Simulation summary

| formula | symmetry | system | functional | result |
|---|---|---|---|---|
| perovskite CaCoH3 | - | double counting: following, kelvin: 600 | PBEsol+DMFT at 600 K, paramagnetic | paramagnetic DMFT band gap 0.0 eV; mass renormalisation factor within DMFT 3.7; DMFT electronic specific heat coefficient per formula unit 14.6 mJ/(mol K²); maximum persistent local magnetic moment along one axis in the paramagnetic state (DMFT) 0.9 Bohr magnetons; highest DMFT-calculated instantaneous local moment along the quantization axis 1.48 Bohr magnetons |
| BaMnRuP2 | P4/mmm | double counting: fixed, kelvin: 600 | PBEsol+DMFT at 600 K with a fixed double counting, paramagnetic | paramagnetic DMFT band gap 0.0 eV; maximum persistent local magnetic moment along one axis in the paramagnetic state (DMFT) 3.4 Bohr magnetons; highest DMFT-calculated instantaneous local moment along the quantization axis 3.63 Bohr magnetons |
| Ac2CoMnO6 | Fm-3m | double counting: following, kelvin: 600 | PBEsol+DMFT at 600 K, paramagnetic | paramagnetic DMFT band gap 2.5 eV; maximum persistent local magnetic moment along one axis in the paramagnetic state (DMFT) 3.0 Bohr magnetons; highest DMFT-calculated instantaneous local moment along the quantization axis 3.17 Bohr magnetons |
| NiPdH | P4/mmm | j: 0.1, double counting: fixed, kelvin: 600 | PBEsol+DMFT at 600 K with J = 0.1 eV and a fixed double counting, paramagnetic | paramagnetic DMFT band gap 0.0 eV; mass renormalisation factor within DMFT 3.6; DMFT electronic specific heat coefficient per formula unit 20.7 mJ/(mol K²); maximum persistent local magnetic moment along one axis in the paramagnetic state (DMFT) 0.5 Bohr magnetons; highest DMFT-calculated instantaneous local moment along the quantization axis 1.00 Bohr magnetons |
| Cr3ReO8 | Cmmm | double counting: following, kelvin: 600 | PBEsol+DMFT at 600 K, paramagnetic | paramagnetic DMFT band gap 0.4 eV; maximum persistent local magnetic moment along one axis in the paramagnetic state (DMFT) 2.9 Bohr magnetons; highest DMFT-calculated instantaneous local moment along the quantization axis 3.04 Bohr magnetons |
| O3-NaTiO2 | R-3m | double counting: fixed, kelvin: 600 | PBEsol+DMFT at 600 K with a fixed double counting, paramagnetic | paramagnetic DMFT band gap 0.0 eV; mass renormalisation factor within DMFT 1.7; DMFT electronic specific heat coefficient per formula unit 9.7 mJ/(mol K²); maximum persistent local magnetic moment along one axis in the paramagnetic state (DMFT) 0.4 Bohr magnetons; highest DMFT-calculated instantaneous local moment along the quantization axis 1.38 Bohr magnetons |
| Ni9H | I4/mmm | double counting: fixed, kelvin: 600 | PBEsol+DMFT at 600 K with a fixed double counting, paramagnetic | paramagnetic DMFT band gap 0.0 eV; mass renormalisation factor within DMFT 2.2; DMFT electronic specific heat coefficient per formula unit 185.4 mJ/(mol K²); maximum persistent local magnetic moment along one axis in the paramagnetic state (DMFT) 0.3 Bohr magnetons; highest DMFT-calculated instantaneous local moment along the quantization axis 1.04 Bohr magnetons |
| hexagonal TiMn2 | P63/mmc | double counting: fixed, kelvin: 600 | PBEsol+DMFT at 600 K with a fixed double counting, paramagnetic | paramagnetic DMFT band gap 0.0 eV; mass renormalisation factor within DMFT 2.0; DMFT electronic specific heat coefficient per formula unit 25.8 mJ/(mol K²); maximum persistent local magnetic moment along one axis in the paramagnetic state (DMFT) 1.0 Bohr magnetons; highest DMFT-calculated instantaneous local moment along the quantization axis 2.33 Bohr magnetons |
| cubic MgCoNi6H2 | Fm-3m | double counting: fixed, kelvin: 600 | PBEsol+DMFT at 600 K with a fixed double counting, paramagnetic | paramagnetic DMFT band gap 0.0 eV; mass renormalisation factor within DMFT 2.6; DMFT electronic specific heat coefficient per formula unit 88.8 mJ/(mol K²); maximum persistent local magnetic moment along one axis in the paramagnetic state (DMFT) 1.4 Bohr magnetons; highest DMFT-calculated instantaneous local moment along the quantization axis 1.82 Bohr magnetons |
| tetragonal YFe4B4 | P42/n | double counting: fixed, kelvin: 600 | PBEsol+DMFT at 600 K with a fixed double counting, paramagnetic | paramagnetic DMFT band gap 0.0 eV; mass renormalisation factor within DMFT 1.6; DMFT electronic specific heat coefficient per formula unit 53.2 mJ/(mol K²); maximum persistent local magnetic moment along one axis in the paramagnetic state (DMFT) 0.5 Bohr magnetons; highest DMFT-calculated instantaneous local moment along the quantization axis 1.80 Bohr magnetons |
| trigonal NaFeO2 | P3121 | double counting: following, kelvin: 600 | PBEsol+DMFT at 600 K, paramagnetic | paramagnetic DMFT band gap 3.8 eV; maximum persistent local magnetic moment along one axis in the paramagnetic state (DMFT) 4.6 Bohr magnetons; highest DMFT-calculated instantaneous local moment along the quantization axis 4.68 Bohr magnetons |
| cubic MnNi6AlH | F-43m | double counting: fixed, kelvin: 600 | PBEsol+DMFT at 600 K with a fixed double counting, paramagnetic | paramagnetic DMFT band gap 0.0 eV; maximum persistent local magnetic moment along one axis in the paramagnetic state (DMFT) 3.6 Bohr magnetons; highest DMFT-calculated instantaneous local moment along the quantization axis 3.76 Bohr magnetons |